Simulation summary

compound; symmetry; case; theory; result
Co13Ga3; Amm2; -; DFT (r2SCAN); cell volume per atom 11 Å³ per atom
ZrNbNi6; Pmm2; (102) surface, no spin; DFT (PBEsol); surface energy σ 2.5 J/m^2
IrPt2S6; C2/m; two-dimensional structure, 2 layers; DFT-LDA; work function Φ 6.2 eV
VNb; Cmmm; -; HISS; calculated VBM–CBM gap 0.0 eV
Cs4AgAuAs2; C2/m; -; r2SCAN+rVV10; energy separation ΔE to the next valence band 0.56 eV
Bi2CrS4; C2/m; -; r2SCAN+rVV10; net magnetization 0.0 μB per atom
MgCu3; R3m; -; DFT (r2SCAN); bulk modulus 112 GPa
Zr3TiRh4; P4/mmm; -; DFT (r2SCAN); "small-sphere absorption in water over the 400–700 nm range 15 μm²/μm³; small-sphere absorption in water over the 700–1350 nm range 5.6 μm²/μm³"
CeRh3B2; P6/mmm; -; DFT (r2SCAN); "hyperbolic spectral bandwidth Δ(ħω) 0.00 eV; average interband dielectric loss factor ε″ over the 800–2500 nm band 32"
Rb2NpSe3; C2/m; -; r2SCAN+rVV10; "E_above_hull 0.0 meV per atom; atomization energy per atom 4.05 eV atom⁻¹; density ρ 5.41 g cm⁻³; heat of formation with spin-orbit effects included -1.600 eV atom⁻¹"
CsKAuP; P2_1/m; -; r2SCAN+rVV10; "EFG V_zz (Cs) -7.96 ×10²¹ V/m²; electric field gradient asymmetry η at the cesium nucleus 0.95; abs(C_Q) for Cs 0.661 MHz; highest ν_NQR(Cs) 0.128 MHz; EFG V_zz (K) -0.79 ×10²¹ V/m²; electric field gradient asymmetry η at the potassium nucleus 0.21"
Zn3P2S8; P-4n2; In_Zn defect, site 4h at 0 0.5 0.02; hybrid DFT (HSE06); "transition level (+1/−1) above E_v 2.52 eV; transition level (+1/−1) below E_c 0.94 eV"